First-principles data

| compound | space group | functional | result |
|---|---|---|---|
| La2PtSe | R-3m | r2SCAN+rVV10 | ρλ figure of merit along the worst transport axis 70.8 ×10⁻¹⁶ Ω m² |
| Ti5VC5 | C2/m | r2SCAN | ρλ figure of merit along the worst transport axis 17.8 ×10⁻¹⁶ Ω m² |
| LaHg2 | P6/mmm | r2SCAN | ρλ figure of merit along the worst transport axis 18.7 ×10⁻¹⁶ Ω m²; degree of transport spin polarisation 11 % |
| MgCo6As2P2 | Amm2 | r2SCAN | ρλ figure of merit along the worst transport axis 37.0 ×10⁻¹⁶ Ω m²; degree of transport spin polarisation 54 % |
| Sr6PdZn5 | Cmmm | r2SCAN | ρλ figure of merit along the worst transport axis 20.0 ×10⁻¹⁶ Ω m² |
| La4SbAsS2 | P2/m | r2SCAN+rVV10 | ρλ figure of merit along the worst transport axis 27.3 ×10⁻¹⁶ Ω m² |
| HfZrAgAu | P4mm | r2SCAN | ρλ figure of merit along the worst transport axis 18.2 ×10⁻¹⁶ Ω m² |
| Ca3NiCu2 | Pnma | r2SCAN | ρλ figure of merit along the worst transport axis 34.5 ×10⁻¹⁶ Ω m² |
| Sr2Rh4Bi3Sb | P-4m2 | r2SCAN | ρλ figure of merit along the worst transport axis 75.7 ×10⁻¹⁶ Ω m² |
| La2RhAuZn | P21/m | r2SCAN | ρλ figure of merit along the worst transport axis 34.2 ×10⁻¹⁶ Ω m² |
| SrCa2GaO | P4/mmm | r2SCAN | ρλ figure of merit along the worst transport axis 93.1 ×10⁻¹⁶ Ω m² |
| Ba2Au3In5 | Ibam | r2SCAN | ρλ figure of merit along the worst transport axis 28.1 ×10⁻¹⁶ Ω m² |